Calculated properties

## Zr2GaN (space group P63/mmc)
r2SCAN meta-GGA results
calculated density: 6.86 g/cm3
energy relative to competing phases: 69 meV atom⁻¹
cohesive energy (E_coh): 6.02 eV/atom
N(E_F): 0.31 per eV per atom

## CdPbF6 (space group R-3)
r2SCAN+D3(BJ) results
electron effective mass m*: 0.39 m0

## Ac3Os2O10 (space group C2/m)
r2SCAN meta-GGA results
average Bader charge of Ac: 2.35 e
average Bader charge of Os: 2.31 e
average Bader charge of O: -1.17 e

## chlorapatite (Ca5(PO4)3Cl) (space group P63/m)
HSE06 hybrid DFT results
high-frequency dielectric constant ε_∞: 2.79
n: 1.67
birefringence: 0.006
normal-incidence reflectance below the band gap: 0.063
electronic polarizability: 24.3 Å³ per formula unit
measured: refractive index 1.667 (chlorapatite, hexagonal, at 589 nm, in the basal plane); Ca5(PO4)3Cl (chlorapatite): size of the birefringence 0.001

## iron(II) sulfide (space group P321)
r2SCAN meta-GGA results
calculated density: 4.87 g/cm3
energy relative to competing phases: 59 meV atom⁻¹
cohesive energy (E_coh): 4.30 eV/atom
measured: FeS (NiAs type, P63/mmc): cohesive energy 4.14 eV per atom; FeS (troilite, P-62c): density 4.84 g/cm³

## BiAlTeCl4 (space group I-4)
r2SCAN+rVV10 results
occupation n_5p per Te atom: 4.1
DOS-weighted average of E − E_VBM over occupied Te 5p states: -1.23 eV
occupation n_3p per Cl atom: 5.5
DOS-weighted average of E − E_VBM over occupied Cl 3p states: -2.44 eV

## CdGeAsP (space group Cc), at 300 K
r2SCAN meta-GGA results
median mean free path (MFP) of heat-conducting phonons: 240 nm
median group velocity of heat-carrying phonons: 2.4 km s⁻¹
median heat-carrier lifetime: 88 ps

## SnGe3SeTe3 (space group Pm), -1.5% biaxial strain in the (001) plane
HSE06 hybrid DFT results
computed minimum vertical band gap: 0.739 eV

## hexagonal hafnium diboride
PET-MAD (a learned potential that was trained on r2SCAN), at its own relaxed structure and not DFT's results
enthalpy of formation: -1.08 eV/atom
measured: formation enthalpy -80 kcal/mol (298 K)

## In2VAsO8 (space group Amm2)
DFT (PBEsol) results
bulk modulus B_0: 78 GPa

## Ce6Mg23Ge (space group Fm-3m)
r2SCAN meta-GGA results
imaginary part of the interband dielectric function at 3 eV: 11
imaginary part of the interband dielectric function at 5 eV: 2.9

## Ba3BeN2O (space group P4/mmm)
HSE06 hybrid DFT results
remark: doubtful
direction-averaged hole mass m_h (harmonic mean): 0.856 m0

## CdZn3Se3Te (space group Cm), -3% uniaxial strain along [001]
r2SCAN+SOC results
computed bandgap: 0.76 eV

## K3Ag3HgBr8 (space group R-3m)
r2SCAN+rVV10 results
ΔE_hull: 41 meV atom⁻¹
cohesive energy (E_coh): 2.70 eV/atom
calculated density: 4.74 g/cm3
formation energy per atom including spin-orbit coupling: -1.037 eV/atom

## Ti2GeSi3 (space group Pmmn)
r2SCAN meta-GGA results
smallest principal plasma frequency: 1.94 eV
ω_p (maximum over directions): 3.47 eV
ω_p,a: 3.13 eV
ω_p (E ∥ b): 3.47 eV
ω_p (E ∥ c): 1.94 eV
rms group velocity of electrons at the Fermi energy: 4.60 10⁵ m/s

## thortveitite (scandium disilicate), (111) surface
r2SCAN meta-GGA results
surface energy σ: 1.25 J m-2

## BaLa2CoS5 (space group I4/mcm), at 600 K
r2SCAN meta-GGA results
median mean free path (MFP) of heat-conducting phonons: 8.7 nm
median group velocity of heat-carrying phonons: 2.4 km s⁻¹
median heat-carrier lifetime: 3.4 ps

## Sc2MoO6 (space group P42/mnm)
r2SCAN meta-GGA results
magnetic moment: 0.00 μB per atom

## In2Hf2O7 (space group C2/m), on the lattice of Ga2Hf2O7
v2-sregTM results
electron effective mass m*: 0.42 m0

## D019 Ti3In (space group P63/mmc)
r2SCAN meta-GGA results
room-temperature resistivity: 72.0 μΩ·cm

## CuC5NH5Cl3 (space group P-1)
HSE06 hybrid DFT results
max abs(m) in Cu atomic spheres: 0.65 μB

## Pt3Te4(0001)/La4O4Se3(100)
r2SCAN+rVV10 with HSE06 band edges results
remark: this method failed a lab check: a barrier's change between two metals on one substrate
n-type SBH: 1.36 eV
p-type SBH: 0.866 eV

## BaSrCu2Se2F2 (space group P4mm), Ba on Sr's site, in the growth that favours it most
r2SCAN with HSE06 band edges results
energy of formation for net charge 0 with the electron chemical potential at the VBM: 0.19 eV

## Sc4Rh2PdGa (space group R-3m)
r2SCAN meta-GGA results
small-sphere absorption in water over the 400–700 nm range: 21 μm²/μm³
small-sphere absorption in water over the 700–1350 nm range: 7.7 μm²/μm³